Calculated properties

r2SCAN+rVV10 shifted to the HSE06 gap gives CsKTl2Te2 (space group P-3m1) a long-wavelength index of refraction of 2.79, an electronic part of the relative permittivity (εel) of 7.76, a n at 589 nm of 3.39, a Δn (long-wavelength limit) of 0.166, a 589 nm birefringence of 0.242 and a photon energy hν at the 1 per micron onset of direct absorption of 2.28 eV.
r2SCAN gives La3Pd2Pt7 (space group R-3m) a formation energy from the elements of -1.0 eV atom⁻¹.
r2SCAN predicts that NbMo6 (space group R-3m) has an average volume per atom of 16 Å^3/atom.
r2SCAN gives the (110) surface of Sr2CuGa3 (space group Fmmm) a workfunction of 3.5 eV.
r2SCAN predicts that Ba2CuGa3 (space group Pmm2) has a μ_Cu of 0.04 μB.
r2SCAN predicts that YZrZn17 (space group R3m) has an absorptive part ε2 of the interband dielectric function averaged from 800 to 2500 nm of 44.
r2SCAN+rVV10 gives RbSn3Cl7 (space group C2/m) a hole mass 4° off [101] of 0.81 m_e, an effective mass of holes in the b direction of 1.3 m_e and a hole mass 11° off [10−1] of 4.1 m_e.
r2SCAN with HSE06 band edges gives Er on K's site in K4SnO4 (space group P-1) (site 2i at 0.27 0.01 0.94, in the growth that favours it most) (remark: further charges may be stable) a defect formation energy with EF halfway between the VBM and CBM of 0.13 eV.
r2SCAN gives Zn3MnSe4 (space group I-42m) a formation energy from the elements of -0.9 eV atom⁻¹.
HSE06 predicts that CsPd2Te3 (space group P-3m1) has a computed energy band gap of 0.8 eV.
r2SCAN+rVV10 gives Ra2N2Br (space group C2/c) a formation energy from the elements of -1.2 eV atom⁻¹.
r2SCAN gives SrSb4Te6I2 (space group C222_1) a formation energy from the elements of -0.5 eV atom⁻¹.